First-principles data

r2SCAN+rVV10 gives Rb4SrCl6 (R-3c) a hull distance of 18 meV/atom, a cohesive energy per atom of 3.64 eV/atom and a crystallographic density D_x of 2.94 g cm⁻³.
DFT-r2SCAN gives LaVO4 (#125) a vibrational free energy at 50 K of 68 meV/atom, a vibrational free energy at 100 K of 66 meV/atom, a vibrational free energy at 200 K of 56 meV/atom, a vibrational free energy at 298 K of 39 meV/atom, a vibrational free energy at 600 K of -50 meV/atom and a vibrational free energy at 1000 K of -223 meV/atom.
DFT-HSE06 gives a neutral tantalum vacancy (V_Ta) (site 6 of 7) in ordered Ta1.75Nb0.25N (#156) (supercell size: 48 atoms, reference: pure elements) (remark: doubtful: it includes the strain energy of another functional's geometry) an E_form of 2.55 eV.
DFT-r2SCAN predicts that Pd12CuAg3 (P4/mmm) has a bulk resistivity times mean free path along the axis where the product is largest of 9.25 ×10⁻¹⁶ Ω m² and a transport spin polarization P_t of 10 %.
r2SCAN + spin-orbit coupling predicts that holes in CaTa2O6 (Pnma) (remark: The holes are so heavy that they may hop rather than move in bands, which the calculation assumes) has an absolute Seebeck coefficient S(T = 900 K) at doping level N = 1e+18 cm⁻³ of 903 μV/K, an absolute Seebeck coefficient S(T = 900 K) at doping level N = 1e+19 cm⁻³ of 705 μV/K, an absolute Seebeck coefficient S(T = 900 K) at doping level N = 1e+20 cm⁻³ of 506 μV/K and an absolute Seebeck coefficient S(T = 900 K) at doping level N = 1e+21 cm⁻³ of 310 μV/K.
HSE06 + spin-orbit coupling predicts that conduction electrons in SnP2Se3S3 (#146) has a max. power factor/τ (T = 300 K) of 11 ×10¹⁰ W/(m K² s), a max. power factor/τ (T = 600 K) of 22 ×10¹⁰ W/(m K² s) and a max. power factor/τ (T = 900 K) of 27 ×10¹⁰ W/(m K² s).
DFT-HSE06 predicts that Li4PdSnO6 (C2) has a calculated minimum vertical gap between the valence and conduction bands of 3.80 eV, a calculated band gap with SOC of 3.63 eV and a calculated direct band gap with SOC of 3.80 eV.
DFT-r2SCAN gives Sr5Zn6 (#65) a d_NN(Zn–Zn) of 2.51 Å and a minimum strontium–zinc bond distance d_min of 3.24 Å.
r2SCAN + spin-orbit coupling predicts that Na2LiAg3Cl6 (#12) has a r2SCAN band gap with spin-orbit coupling of 3.07 eV.
r2SCAN+rVV10 and r2SCAN predicts that YMgScSe4 (#74) has a dimensionless Fröhlich coupling strength for electrons of 1.24, a stabilisation energy of the electron polaron of 42 meV, a polaron mass for electrons of 0.59 m₀, a hole polaron coupling constant (Froehlich alpha) of 1.58 and a h⁺ polaron binding energy of 54 meV.
DFT-r2SCAN gives SrMg3(CO3)4 (#155) (temp. 600 K) an ω at 50% κ_ph accumulation of 93 cm⁻¹ and an ω at 90% κ_ph accumulation of 298 cm⁻¹.
DFT-HSE06 gives the selenium self-interstitial (Se_i) in wurtzite CdSe (#186) a no-phonon line energy for electron trapping by the defect in charge state +1 of 1.09 eV, a lattice reorganization energy λ (e⁻ capture, initial q = +1) of 0.36 eV, a ⟨ħω⟩ (e⁻ capture, initial q = +1) of 21 meV, a lower bound on the HR factor for electron capture at charge +1 of 17.0, a classical barrier for nonradiative electron capture in the +1 charge state of 0.37 eV and an emission peak energy for radiative electron capture in charge state +1 of 0.73 eV.
r2SCAN+U predicts that NiRhTaO6 (#102) has a net magnetic moment μ of 0.00 μB/atom.
DFT-HSE06 predicts that the (110) surface of YBi(AsO4)2 (I-4m2) (ending in 2 O over BiAs, from the bulk band edges) has a surface electron affinity χ of 3.57 eV.
DFT-HSE06 gives Mg4PdCu2 (#166) an atomic volume of 17.6 Å^3/atom.
DFT-r2SCAN gives Fe3SnGe (R-3m) an unscreened Drude plasma frequency ħω_p of 3.50 eV, a lowest bare plasma energy over all polarisations of 3.24 eV, a lowest plasmon energy of 17.51 eV, a plasmonic quality factor −ε_1/ε_2 at 633 nm of 0.17, an absorptance averaged over the solar spectrum in the opaque limit of 41 % and a daylight transmittance of a 10 nm film of 24 %.
r2SCAN+U gives Zn2Mn3O8 (#186) (temp. 600 K) a κ_L along a in a single 100 nm grain of 5.6 W/mK, a grain-interior phonon thermal conductivity parallel to b at 100 nm grain size of 5.6 W/mK and a κ_L ∥ c (within one 100 nm grain) of 2.8 W/mK.
DFT-r2SCAN gives L12-ordered Pt3Cu a minimum platinum–copper bond distance d_min of 2.73 Å and a d_NN(Pt–Pt) of 2.73 Å.
r2SCAN + spin-orbit coupling gives YVPd6 (P4/mmm) a magnetic anisotropy ΔE of -0.13 meV per magnetic atom.
r2SCAN+rVV10 gives ordered CrSe0.5S1.5 (#156) (temp. 300 K) a median group speed of heat-carrying modes in the direction of poorest heat conduction of 1.7 km s⁻¹ and a median relaxation time of heat-carrying phonons along the lowest-κ direction of 60 ps.
r2SCAN + spin-orbit coupling gives Ga2MoO6 (#136) (remark: The undoped crystal's own electrons and holes change the coefficient by 10 μV/K or more up to 10¹⁸ per cm³ at 900 K, and the second set's often at heavier doping and lower temperature too. Those values hang on the gap, and on giving electrons and holes the same relaxation time. r2SCAN usually makes a gap too narrow. HSE06 gives these bands a gap of 2.00 eV) an intrinsic carrier density at 600 K of 6.1e+15 cm^-3 and an intrinsic carrier density at 900 K of 3.1e+17 cm^-3.
r2SCAN+U gives Ca2Mo3O8 (P-1) an enthalpy of formation of -2.47 eV/atom.
r2SCAN+rVV10 gives pharmacolite (CaHAsO4·2H2O) a root-mean-square displacement of Ca along one axis at 298 K of 0.099 Å, a root-mean-square displacement of H along one axis at 298 K of 0.175 Å, a root-mean-square displacement of As along one axis at 298 K of 0.091 Å and a root-mean-square displacement of O along one axis at 298 K of 0.128 Å.
DFT-r2SCAN gives ZrFe5 (#191) a ratio of absorption cross-section to particle volume for a small sphere suspended in water at wavelengths of 400 to 700 nm of 14 μm²/μm³ and a ratio of absorption cross-section to particle volume for a small sphere suspended in water at wavelengths of 700 to 1350 nm of 4.2 μm²/μm³.